[DFT (PBE)] GaLi3 (Fm-3m): unit cell volume (16 atoms) = 259.8 Å³
[vdW-DF3-opt2] Ca3GeN3 (R-3): unit-cell volume (hexagonal axes, Z = 6) = 672.9 Å³, volume per atom = 16.02 Å³
[r2SCAN meta-GGA] Bi2O2(TeO3) (Cm): unit-cell volume = 261.9 Å³, number of atoms in the cell = 16
[PBE+D3] CsICl2 (R-3m): unit cell volume (hexagonal axes, 12 atoms) = 456.8 Å³, volume per atom = 38.07 Å³
[r2SCAN+D3(BJ)] Mg4Se2I3Br (Cm): unit-cell volume = 545.6 Å³, number of formula units Z = 2
[SevenNet-l3i5 (machine-learned potential)] Ag2LiSO4F (P-42m): volume of the conventional unit cell (Z = 1) = 121.7 Å³
[SevenNet-l3i5 (machine-learned potential)] SnAu3In (Pmmn): volume of the unit cell (Z = 2) = 220.0 Å³, volume per atom = 22.00 Å³
[r2SCAN meta-GGA] Ba2Ag7 (R-3m): cell volume V (hexagonal axes, 54 atoms) = 1283 Å³
[DFT (PBEsol)] PtK3H6 (P-3m1): unit cell volume (10 atoms) = 200.4 Å³
[r2SCAN+rVV10] VSn2O4F (Pbca): cell volume V (Z = 8) = 858.9 Å³
[DFT (PBEsol)] CuPtFe (Imm2): cell volume (6 atoms) = 76.63 Å³
[HSE06 hybrid DFT] Ca2GeS4 (Fddd): unit cell volume (Z = 8) = 1405 Å³, volume per atom = 25.09 Å³
[r2SCAN+rVV10] Cu2Ba3Ge2 (Immm): unit-cell volume = 406.1 Å³, number of formula units Z = 2
[AM05] Al7Zn2 (P-31m): unit cell volume (Z = 1) = 142.0 Å³
[PBE+D3(BJ)] In4TeSeS2 (P3m1): unit-cell volume = 459.7 Å³, number of formula units Z = 2
[HSE06+D3] SnS (Pnma): cell volume (8 atoms) = 184.5 Å³
[PET-OMATPES (a learned potential that was trained on r2SCAN), at its own relaxed structure and not DFT's] D022 Al3Nb: cell volume = 126.3 Å³, number of atoms in the cell = 8, volume per atom = 15.79 Å³
[r2SCAN meta-GGA] HfU2 (P6/mmm): volume of the conventional unit cell = 61.92 Å³, number of formula units Z = 1
[DFT-LDA] AlSc3Y3N7 (R3m): unit cell volume (hexagonal axes) = 497.5 Å³, number of formula units Z = 3
[r2SCAN+rVV10] V5Se8 (C2/m): cell volume V = 517.1 Å³, number of atoms in the cell = 26
[r2SCAN meta-GGA] Ga4As3Sb (P-4m2): unit cell volume = 193.7 Å³, number of formula units Z = 1
[DFT (PBEsol)] In2NAs (P-4m2): unit-cell volume (Z = 1) = 84.64 Å³
[r2SCAN meta-GGA] AuAgF5 (Imma): unit cell volume = 525.6 Å³, number of atoms in the cell = 28
[DFT (PBE)] B3N2P (Imm2): cell volume V (Z = 2) = 93.30 Å³
[r2SCAN meta-GGA] Ti2TaHfN4 (Pmmm): conventional cell volume = 83.01 Å³, number of formula units Z = 1
[HSEsol] ZnLu2SrO5 (Immm): volume of the unit cell = 227.5 Å³, number of formula units Z = 2
[r2SCAN+rVV10] AlTcSc2 (Fm-3m): conventional cell volume = 285.4 Å³, number of atoms in the cell = 16
[DFT-LDA] AlN (F-43m): unit-cell volume = 81.34 Å³, number of atoms in the cell = 8
[r2SCAN+D4] WOF4 (P-1): volume of the unit cell (24 atoms) = 337.9 Å³
[DFT (PBE)] ZrHfO4 (C2/m): unit cell volume = 346.8 Å³, number of atoms in the cell = 24
[r2SCAN meta-GGA] Al4V (P21/m): unit cell volume (Z = 8) = 592.0 Å³
[SevenNet-l3i5 (machine-learned potential)] Ni3Pt2CoSi6 (P4mm): cell volume V = 150.1 Å³, number of formula units Z = 1